- BaN (C2/m): r²SCAN+rVV10 modulus of elasticity in shear 19.2 GPa, Young's modulus (Y) 47.8 GPa, Poisson ratio 0.24, crystal density 5.24 g/cc, B 26.5 GPa, AU 1.8